Formula, Symmetry, Theory, Result
V₁₁Ge₈, Pnma, DFT-r2SCAN, smallest vanadium–vanadium separation d_min 2.41 Å; smallest germanium–germanium separation d_min 2.43 Å; nearest-neighbour V–Ge distance 2.49 Å
Mg2Pt3Ga, R-3m, DFT-r2SCAN, nearest-neighbour Pt–Ga distance 2.50 Å; nearest-neighbour Mg–Pt distance 2.89 Å
ZrTi₂InC, P4/mmm, DFT-r2SCAN, nearest-neighbour Ti–C distance 2.13 Å; nearest-neighbour Zr–C distance 2.29 Å; nearest-neighbour Zr–In distance 3.01 Å
SrPd₅Si₃, Cmcm, DFT-r2SCAN, nearest-neighbour Pd–Si distance 2.31 Å; nearest-neighbour Sr–Si distance 3.37 Å
SrZrNbIr₂, I4̄m2, DFT-r2SCAN, smallest iridium–iridium separation d_min 2.64 Å; nearest-neighbour Nb–Ir distance 2.65 Å; nearest-neighbour Zr–Ir distance 2.65 Å; nearest-neighbour Sr–Ir distance 3.47 Å
YScPd4Ga2, P-6m2, DFT-r2SCAN, nearest-neighbour Pd–Ga distance 2.59 Å; nearest-neighbour Sc–Pd distance 2.85 Å; nearest-neighbour Y–Pd distance 2.94 Å
Ca₄Pt, Cmce, r2SCAN+rVV10, nearest-neighbour Ca–Pt distance 2.79 Å
Ti₂₀Se₁₉, P1, DFT-r2SCAN, nearest-neighbour Ti–Se distance 2.52 Å
ZrGe₂O₆, P3̄1m, DFT-r2SCAN, nearest-neighbour Ge–O distance 1.89 Å; nearest-neighbour Zr–O distance 2.13 Å
Sr₃Zn₄Sn₄, Immm, DFT-r2SCAN, smallest zinc–zinc separation d_min 2.47 Å; nearest-neighbour Zn–Sn distance 2.62 Å; nearest-neighbour Sr–Sn distance 3.48 Å; nearest-neighbour Sr–Zn distance 3.50 Å
Y₁₂Ru₃In₂, I4/mmm, DFT-r2SCAN, nearest-neighbour Y–Ru distance 2.84 Å; nearest-neighbour Y–In distance 3.10 Å
K₂EuCuCl₆, I4/mmm, r2SCAN+rVV10, nearest-neighbour Cu–Cl distance 2.36 Å; nearest-neighbour Eu–Cl distance 2.69 Å; nearest-neighbour K–Cl distance 3.58 Å